Computed values

crystal	space group	theory	result
LiCrS<sub>2</sub>	C2/m, monoclinic	PBEsol	cell volume V 119.4 Å³; number of formula units Z 2
Al3Ga3P5As	P1	r²SCAN	cell volume V (12 atoms) 249.5 Å³; volume per atom 20.79 Å³
Cd<sub>6</sub>Ga<sub>7</sub>Nb<sub>3</sub>O<sub>24</sub>	R-3c, rhombohedral	r²SCAN	cell volume V (hexagonal axes, Z = 6) 2906 Å³; volume per atom 12.11 Å³
SrZnSn	P-6m2, hexagonal	MACE-MPA-0 (machine-learned potential)	cell volume V 87.52 Å³; number of formula units Z 1
ordered YAs<sub>0.5</sub>Sb<sub>0.5</sub>	P6<sub>3</sub>/mmc, hexagonal	PET-MAD-S 1.6 (machine-learned potential)	cell volume V 220.7 Å³; number of atoms in the cell 8; volume per atom 27.59 Å³
NaNbRhIn	F-43m, cubic	SevenNet-l3i5 (machine-learned potential)	cell volume V 280.9 Å³; number of formula units Z 4
Hg3Zn4Se7	R3	PBEsol	cell volume V (hexagonal axes) 1045 Å³; number of atoms in the cell 42
AuAlSeS	R3m	r²SCAN	cell volume V (hexagonal axes, 12 atoms) 253.2 Å³
Sr3GeO	Pnma	r2SCAN+rVV10	cell volume V (20 atoms) 509.2 Å³; volume per atom 25.46 Å³
Ru<sub>7</sub>Ir	Fmm2, orthorhombic	GFN1-xTB (tight binding)	cell volume V (32 atoms) 453.5 Å³
PbPtI<sub>6</sub>	R-3, rhombohedral	optB86b-vdW	cell volume V (hexagonal axes, 24 atoms) 885.6 Å³
YLuO3	R32	PBEsol	cell volume V (hexagonal axes) 416.5 Å³; number of atoms in the cell 30
Ta<sub>4</sub>MnGe	P4/mcc, tetragonal	r²SCAN	cell volume V 199.2 Å³; number of formula units Z 2
CeAmS<sub>3</sub>	Pnma, orthorhombic	r²SCAN	cell volume V 466.6 Å³; number of formula units Z 4; volume per atom 23.33 Å³
BaCa<sub>2</sub>La	P4/mmm, tetragonal	r²SCAN	cell volume V 186.4 Å³; number of formula units Z 1
C<sub>2</sub>H<sub>4</sub>F<sub>7</sub>OSb	P2<sub>1</sub>/c, monoclinic	r2SCAN+rVV10	cell volume V (60 atoms) 662.4 Å³; volume per atom 11.04 Å³